Sr2Np2N5 (Ima2) by HSE06 -> computed Eg^dir 1.80 eV